wurtzite CdTe in P63mc by Stillinger-Weber (force field) -> unit cell volume (4 atoms) 135.9 Å³
zinc-blende SiSn by GFN1-xTB (tight binding) -> unit cell volume 219.5 Å³, number of formula units Z 4
ordered MgSe0.75S0.25 in P-43m, #215 by PET-OMat-S+D3(BJ) (machine-learned potential) -> unit cell volume (8 atoms) 199.4 Å³, volume per atom 24.92 Å³
cesium europium chloride (CsEuCl3) in Pnma, #62 by r2SCAN+rVV10 -> unit cell volume 680.4 Å³, number of atoms in the cell 20
cesium telluride (Cs2Te) in Pnma, #62 by r²SCAN -> unit cell volume 638.6 Å³, number of formula units Z 4
cesium tin bismuth antimonide (Cs6Sn2Bi3Sb3) in P1, #1 by PET-MAD-S 1.6 (machine-learned potential) -> unit cell volume 656.2 Å³, number of formula units Z 1, volume per atom 46.87 Å³
Ba3O2Te in I4/mmm by SevenNet-0 (machine-learned potential) -> unit cell volume (12 atoms) 389.5 Å³
RbGdSiSe4 in P212121, #19 by PBE+U -> unit cell volume (28 atoms) 861.3 Å³, volume per atom 30.76 Å³
K3NaCu2As2 in Pm by optB88-vdW -> unit cell volume 210.3 Å³, number of formula units Z 1
strontium yttrium silicide (Sr2YSi6) in I41/amd, #141 by r²SCAN -> unit cell volume 777.2 Å³, number of atoms in the cell 36
CsCl-type MgPd in Pm-3m, #221 by r²SCAN -> unit cell volume (2 atoms) 31.40 Å³
Ru-Ir-Be compound Ru2Ir3Be in P4/mmm, #123 by r²SCAN -> unit cell volume 76.98 Å³, number of formula units Z 1
Rb3Sb2Br9 in P-3m1, #164 by rev-vdW-DF2 -> unit cell volume 503.7 Å³, number of formula units Z 1, volume per atom 35.98 Å³
titanium niobium nitride (TiNbN2) in R-3m, #166 by PBEsol -> unit cell volume (hexagonal axes) 118.8 Å³, number of atoms in the cell 12, volume per atom 9.900 Å³
V-Cr-Mn compound VCr2Mn3 in P4/mmm, #123 by r2SCAN+rVV10 -> unit cell volume (6 atoms) 66.37 Å³, volume per atom 11.06 Å³
cesium bismuth antimonide (Cs2BiSb) in P21/c, #14 by r2SCAN+rVV10 -> unit cell volume (16 atoms) 762.1 Å³